First-principles data

[r²SCAN+rVV10] tetragonal PaInBi2 [P4/mmm, #123]: magnetic moment = 0.00 μB/atom
[r²SCAN+rVV10] tetragonal EuSnP [P4/nmm, #129]: reflectance (450 nm) = 37 %, reflectance (550 nm) = 38 %, reflectance (633 nm) = 42 %, reflectance (650 nm) = 44 %
[DFT (r2SCAN)] orthorhombic AgRhSnS4 [Imma, #74] (remark: without LO-TO splitting): highest zone-center phonon = 381 cm-1
[hybrid DFT (HSE06)] RbAgCdSe2 [I-4m2]: electron effective mass = 0.19 m_e
[DFT (r2SCAN)] orthorhombic CuSnIrS4 [Imma, #74]: mean on site force constant (Cu) = 51 N/m, mean on site force constant (Sn) = 197 N/m, mean on site force constant (Ir) = 328 N/m, mean on site force constant (S) = 176 N/m
[r²SCAN+rVV10] C6H7ClN2O2 [P-1]: elastic constant (C44) = 6.9 GPa, elastic constant (C55) = 8.4 GPa, elastic constant (C66) = 2.6 GPa, elastic constant (C14) = -7.9 GPa, elastic constant (C15) = 3.6 GPa, elastic constant (C16) = -2.1 GPa
[DFT (r2SCAN)] triclinic RbLi5Mg3V4Si16O48 [P-1, #2]: magnetic moment = 0.00 μB/atom
[DFT (r2SCAN)] hexagonal Cu2HfAl [P6_3/mmc, #194]: mean Bader basin volume (Cu) = 17.8 Å³, mean Bader basin volume (Hf) = 14.3 Å³, mean Bader basin volume (Al) = 9.8 Å³
[DFT (r2SCAN)] monoclinic LaCrO4F [C2/m, #12] (remark: without LO-TO splitting): highest zone-center phonon = 985 cm-1
[DFT (r2SCAN)] monoclinic W3Ta2NbPt6 [C2/m, #12]: mean distance from Nb to its 12 nearest neighbours = 2.814 Å, mean distance from Ta to its 12 nearest neighbours = 2.814 Å
[DFT (r2SCAN)] monoclinic Ca4Mg3Zn2 [C2/m, #12]: plasma frequency = 3.79 eV, rms Fermi velocity = 4.89 ×10⁵ m/s, resistivity times mean free path = 17.8 ×10⁻¹⁶ Ω m², lowest plasma frequency = 2.98 eV, highest plasma frequency = 4.59 eV, resistivity times mean free path along best axis = 14.0 ×10⁻¹⁶ Ω m²
[DFT (r2SCAN)] orthorhombic Mg2MnGaN4 [Pmn2_1, #31]: shear modulus = 69.1 GPa, Young's modulus = 181 GPa, Poisson ratio = 0.31, density = 4.08 g/cm³, hydrostatic bulk modulus = 155 GPa, universal anisotropy index = 0.23
[r²SCAN+rVV10] orthorhombic CS2 [Cmce, #64]: density = 1.67 g/cm³, energy above competing phases = 309 meV/atom, cohesive energy = 4.31 eV/atom [measured: density = 1.554 g/cm³]
[DFT (r2SCAN)] tetragonal HfNbSn [P4/nmm, #129]: nearest neighbours (Nb–Nb) = 2.82 Å, nearest neighbours (Nb–Sn) = 2.89 Å, nearest neighbours (Hf–Sn) = 2.91 Å
[DFT (r2SCAN)] hexagonal La2Co2I [P-6m2, #187]: density = 6.842 g/cm³, mean distance to the nearest neighbour = 2.828 Å, lattice constant a = 4.035 Å, lattice constant c = 8.995 Å, mean distance from the Co site to its 3 nearest neighbours = 2.330 Å
[DFT (r2SCAN)] rhombohedral LaAlH6 [R-3m, #166]: bulk modulus = 69 GPa
[HSE06+D3] rhombohedral MgIn2Te4 [R-3m, #166]: theoretical least direct gap = 1.14 eV, density = 5.62 g/cm³, energy above competing phases = 5 meV/atom [measured: MgIn2Te4 (β-Cu2HgI4 type, I-42m): density = 5.39 g/cm³]
[r²SCAN+rVV10] tetragonal Cs2ReCl5F [I4mm, #107]: field gradient Vzz (Cs) = 3.54 ×10²¹ V/m², field gradient's asymmetry (Cs) = 0.02, quadrupole coupling size (Cs) = 0.294 MHz, highest NQR line (Cs) = 0.063 MHz, field gradient Vzz (Re) = -8.68 ×10²¹ V/m², field gradient's asymmetry (Re) = 0.00
[r²SCAN with spin–orbit coupling] triclinic C12H19N5O2 [P-1, #2]: valence spin splitting = 0.00 meV, valence spin splitting coefficient α = 0.00 eV Å, conduction spin splitting = 0.00 meV, conduction spin splitting coefficient α = 0.00 eV Å
[DFT-PBEsol] monoclinic Cs2RbInI4 [P2/m, #10], tellurium-for-iodine substitution (TeI) (next to 3 Cs, 1 In and 2 Rb), 1 of 16 replaced: net spin moment of the cell = 1 μB, largest spin moment on one atom = 0.256 μB
[PBEsol+DMFT at 600 K with a fixed double counting] Mn2SiB2 [P4/mbm]: magnetic ions' share of the states at the poorer edge of the gap by DMFT, taken as 0 if there is no gap or a wide band sets it = 0.00 %
[hybrid DFT (HSE06)] Hf4InB2P [P-6m2]: formation energy = -0.76 eV/atom
[r²SCAN+rVV10] monoclinic C5H11NO2S [C2/c, #15]: energy above hull = 96 meV/atom, cohesive energy = 4.27 eV/atom, density = 1.43 g/cm³
[r²SCAN+rVV10] orthorhombic RbAgSe4 [P2_12_12_1, #19]: density = 4.99 g/cm³, energy above competing phases = 0 meV/atom, cohesive energy = 2.92 eV/atom
[DFT (r2SCAN)] orthorhombic Sr2InGeS5 [Cmc2_1, #36]: elastic constant (C11) = 123 GPa, elastic constant (C12) = 37.1 GPa, elastic constant (C13) = 27.0 GPa, elastic constant (C22) = 63.1 GPa, elastic constant (C23) = 37.2 GPa, elastic constant (C33) = 58.0 GPa
[r²SCAN+U+rVV10] NaFe2(SO3)2(OH)·H2O [P-1]: magnetic moment = 0.00 μB/atom
[r²SCAN with HSE06 band edges] Ba3(PO4)2 [R-3m], Eu on Ba's site, site 3a at 0 0 0: emission width at 300 K (electron capture at charge +1) = 0.65 eV
[hybrid DFT (HSE06)] (001)-oriented orthorhombic TiV2Si6 surface [C222, #21], film 6.4 angstroms in thickness: density of states within about 0.2 eV of the Fermi level = 0.211 states/eV per atom, spin polarisation near the Fermi level = -26.45 %, largest spin moment on one atom = 1.749 μB
[DFT (r2SCAN)] orthorhombic WCoNi [Imm2, #44]: mean spins with what they induce (Co) = 1.02 μB
[DFT (LDA)] monoclinic Ag2HgGeS2Te2 [C2, #5], -4.5% axial strain along [010] at fixed cross-section: energy relative to the unstrained cell = 9.566 meV/atom, uniaxial stress, positive in tension = -2.552 GPa
[DFT (r2SCAN)] tetragonal MnFeNi14 [P4/mmm, #123]: magnetisation = 1.12 T, spin polarisation at Fermi level = -72 %
[r²SCAN+rVV10] cubic K2IrBr6 [Fm-3m, #225]: site moments (Ir) = 0.51 μB, site moments (Br) = 0.05 μB